Calculations on Ga replacing Ge in CuTiGe (space group No. 139) (1-in-18 replacement) with r2SCAN yield a density of states within about 0.4 eV of the Fermi level of 0.421 states/eV per atom. With GFN1-xTB (tight binding), we obtain for NbMo3S4Se4 (space group No. 187) (remark: doubtful: it relaxed to a cell whose proportions differ from the given one's by over 8%) a density of states within about 0.4 eV of the Fermi level of 0.373 states/eV per atom. Calculations on Nb2MoZn (space group P4/mmm) with PBEsol yield a density of states within about 0.4 eV of the Fermi level of 0.577 states/eV per atom. Calculations on a neutral Ru vacancy (next to 2 Al and 6 Ti) in Ti2Ru3RhAl2 (space group No. 25) (32-atom supercell) with r2SCAN yield a density of states within about 0.4 eV of the Fermi level of 0.379 states/eV per atom. With PBEsol, we obtain for Ti substituting for Mn in Sr2Mn2O5 (space group Pbam) (1 in 8) (remark: not the ground state; doubtful: the moment doesn't fit the electron count, so bands are partly filled on this k-mesh) a density of states within about 0.4 eV of the Fermi level of 0.200 states/eV per atom, a spin polarisation near the Fermi level of -24.67 %, a net spin moment of the cell of 28.9 μB and a largest spin moment on one atom of 3.381 μB. With r2SCAN, we obtain for HfIrCoIn (space group No. 44) a density of states within about 0.4 eV of the Fermi level of 0.320 states/eV per atom, a spin polarisation near the Fermi level of 58.34 %, a highest zone-centre vibration of the computed cell of 196.7 cm⁻¹ and a largest spin moment on one atom of 1.380 μB. With rVV10, we obtain for neutral antisite Sn on the Hf sublattice (site 1 of 2) in Hf2TaSnS8 (space group No. 156) (48-atom supercell) (remark: doubtful: the average over energy may be far from the value at the Fermi level itself, and can even change the other way) a density of states within about 0.4 eV of the Fermi level of 0.192 states/eV per atom. With r2SCAN, we obtain for Hf2V4AsP (space group No. 38) ((1,1) superlattice) a density of states within about 0.4 eV of the Fermi level of 0.531 states/eV per atom. With SCAN, we obtain for IrPt6Pd (space group No. 123) a density of states within about 0.4 eV of the Fermi level of 1.396 states/eV per atom. Calculations on Si substituting for Ge in ZrRh3Ge2 (space group P63/mmc) (1 in 12) with r2SCAN yield a density of states within about 0.4 eV of the Fermi level of 0.319 states/eV per atom. With LDA, we obtain for D03 Fe3Al a density of states within about 0.4 eV of the Fermi level of 1.186 states/eV per atom, a spin polarisation near the Fermi level of -4.06 % and a largest spin moment on one atom of 2.188 μB. Measurements on it find an ordered moment of 1.46 μB (D03, for Fe, Fe1 site). Calculations on Cd replacing Ca in CaHf3N4 (space group No. 194) (1-in-6 replacement) with HSEsol yield a density of states within about 0.4 eV of the Fermi level of 0.202 states/eV per atom. With PBEsol, we obtain for B replacing Si (site 2 of 4) in WSi4C5 (space group No. 156) (1-in-16 replacement) a density of states within about 0.4 eV of the Fermi level of 0.194 states/eV per atom. With HSE06, we obtain for V7Cr (space group P-4m2) a density of states within about 0.4 eV of the Fermi level of 0.665 states/eV per atom, a highest zone-centre vibration of the computed cell of 344.8 cm⁻¹ and an energy of mixing from Cr and V in the Pm-3n structure of -15.54 meV/atom. Calculations on Ti6CN5 (space group P-31m) with vdW-DF-cx yield a density of states within about 0.4 eV of the Fermi level of 0.347 states/eV per atom. Calculations on TaW3SSe7 (space group No. 156) with HSE06 yield a density of states within about 0.4 eV of the Fermi level of 0.167 states/eV per atom. Calculations on PrNiB2 (space group Amm2) with PBEsol+SOC yield a density of states within about 0.4 eV of the Fermi level of 1.768 states/eV per atom, a largest spin moment on one atom of 1.657 μB and a largest orbital moment on one atom, in size of 1.137 μB. With r2SCAN+SOC, we obtain for a neutral Pt vacancy (5-fold site) in Ca2Pt3InAl4 (space group No. 115) (30-atom supercell) a density of states within about 0.4 eV of the Fermi level of 0.452 states/eV per atom. With r2SCAN, we obtain for Mo8Rh4Al3Ni (space group No. 139) a density of states within about 0.4 eV of the Fermi level of 0.622 states/eV per atom and an energy of mixing from Mo2RhAl and Mo2RhNi in the P4/mmm structure of -1.570 meV/atom. With LDA, we obtain for PdPt3Te4 (space group No. 12) a density of states within about 0.4 eV of the Fermi level of 0.534 states/eV per atom. With LDA, we obtain for Sc2Pt8P (space group No. 123) a density of states within about 0.4 eV of the Fermi level of 0.389 states/eV per atom. Calculations on Au3GeS4 (space group No. 31) with r2SCAN-L yield a density of states within about 0.4 eV of the Fermi level of 0.493 states/eV per atom. With HISS, we obtain for a neutral O interstitial in Hf5C4N (space group No. 12) (30-atom supercell) a density of states within about 0.4 eV of the Fermi level of 0.114 states/eV per atom. Calculations on Al2GaB6 (space group No. 166) with LDA yield a density of states within about 0.4 eV of the Fermi level of 0.127 states/eV per atom, a highest zone-centre vibration of the computed cell of 962.1 cm⁻¹ and an energy of mixing from AlB2 and GaB2 in the P6/mmm structure of 14.97 meV/atom. With LDA, we obtain for Zr2VSe6 (space group No. 148) a density of states within about 0.4 eV of the Fermi level of 0.503 states/eV per atom, a spin polarisation near the Fermi level of 58.03 % and a largest spin moment on one atom of 1.052 μB. Calculations on Hf2S (space group P-3m1) with HSE06 yield a density of states within about 0.4 eV of the Fermi level of 0.228 states/eV per atom. With PBEsol, we obtain for Co21NiPt2 (space group Immm) (at 6 GPa) a density of states within about 0.4 eV of the Fermi level of 1.135 states/eV per atom, a spin polarisation near the Fermi level of -57.04 % and a largest spin moment on one atom of 1.733 μB. Calculations on AgAu6In (space group No. 187) with HSE06 (remark: doubtful: the k-mesh, or the interpolation on it, may be too coarse) yield a density of states within about 0.4 eV of the Fermi level of 0.207 states/eV per atom. Calculations on ZrB2C (space group No. 166) (in the unit cell of UB2C) with PBEsol+SOC yield a density of states within about 0.4 eV of the Fermi level of 0.312 states/eV per atom. With HSE06, we obtain for Pt8ZrSn7 (space group No. 25) (middle pair) a density of states within about 0.4 eV of the Fermi level of 0.306 states/eV per atom. Calculations on CoPt2Ni8 (space group No. 12) (-1% (010) biaxial strain) with PBEsol+SOC yield a density of states within about 0.4 eV of the Fermi level of 1.404 states/eV per atom, a largest spin moment on one atom of 1.834 μB and a largest orbital moment on one atom, in size of 0.082 μB. With LDA, we obtain for Pd2InSb (space group No. 187) a density of states within about 0.4 eV of the Fermi level of 0.488 states/eV per atom.